Crystal & Symmetry & Case & Method & Remark & Result \\
\hline
orthorhombic W$_{2}$B$_{3}$ & #44 & - & r²SCAN & - & unscreened plasma energy of free electrons 5.60 eV; least unscreened plasma energy over polarisations 5.40 eV; plasmonic quality −ε1/ε2 at 633 nm 0.01; sunlight absorbed by an opaque piece 42 %; daylight through a 10 nm film 24 %; width of hyperbolic range 0.00 eV \\
tetragonal Ir$_{3}$Pt$_{19}$Cu$_{2}$Si$_{12}$ & #111 & - & r²SCAN & - & formation energy -0.72 eV/atom \\
cubic Y$_{2}$(CO$_{3}$)$_{3}$ & #199 & interstitial oxygen & DD-RSH-CAM & further charges may be stable & transition level above valence band (+2/+1) 1.80 eV; transition level below conduction band (+2/+1) 8.65 eV; transition level above valence band (+1/0) 3.69 eV; transition level below conduction band (+1/0) 6.77 eV \\
hexagonal YCuAs & #194 & - & HSE & doubtful: it includes the strain energy of another functional's geometry & formation energy -1.03 eV/atom \\
La3Ni2IrZn3 & P-6 & - & PBEsol+DMFT & - & largest lasting moment of a d shell in the paramagnet 0.048 μB; largest instantaneous moment of a d shell 0.984 μB; mass enhancement of the quasiparticles 1.075 \\
amorphous Si65P15Ca10Y10 oxide & - & - & r²SCAN+rVV10 & a learned potential made the glass; this method failed its lab check; its conductivities tend to be low & Allen-Feldman thermal conductivity (600 K) 0.895 W/(m K) \\
monoclinic CaFe$_{3}$N$_{3}$ & #11 & - & r²SCAN & - & nearest neighbours (Fe–N) 1.88 Å; nearest neighbours (Ca–N) 2.48 Å \\
monoclinic Na$_{3}$NdTb$_{2}$Se$_{6}$ & #12 & - & r²SCAN+rVV10 & - & volume 25.8 Å³/atom \\
monoclinic Ba$_{3}$As$_{14}$ (010)/cubic Ge (110) heterointerface & - & - & r²SCAN+rVV10 with HSE06 band edges & - & valence offset (film less substrate) -1.62 eV; conduction offset (film less substrate) -0.528 eV \\
orthorhombic Au$_{2}$Cu(010) slab & #62 & 6.0 Å thick & r²SCAN & doubtful & density of states within about 0.2 eV of the Fermi level 0.303 states/eV per atom \\
orthorhombic Ti$_{3}$RhC & #63 & - & r²SCAN & - & colour CIELAB (L*) 77; colour CIELAB (a*) 2; colour CIELAB (b*) 4; colour CIELAB (C*) 5 \\
alpha-Rb$_{2}$Te & - & - & r²SCAN+rVV10 & - & distance to the next valence band 0.00 eV \\
orthorhombic LiYB$_{4}$(021) slab & #65 & - & r²SCAN & - & surface energy 1.50 J/m2 \\
anatase TiO$_{2}$ & #141 & strontium at the titanium position, growth conditions giving the lowest defect formation energy & r²SCAN with HSE06 band edges & further charges may be stable & formation energy with Fermi level at valence band top (charge 0) 5.58 eV; formation energy with Fermi level at valence band top (charge -1) 7.37 eV; formation energy with Fermi level at valence band top (charge -2) 8.57 eV \\
LaRh2GeSb & P4/nmm & - & r²SCAN & - & electrons per atom (filled shells, Sb 5p) 3.3; band centre from the Fermi level (filled shells, Sb 5p) -3.85 eV \\
orthorhombic MnOs$_{6}$Al$_{5}$ & #65 & - & MACE-MPA-0 (machine-learned potential) & - & shear modulus (Hill average) 141.8 GPa; Young's modulus (Hill average) 362.8 GPa; Poisson's ratio (Hill average) 0.280; longitudinal speed of sound in a polycrystal 5.841 km/s; transverse speed of sound in a polycrystal 3.231 km/s; elastic Debye temperature 449.4 K \\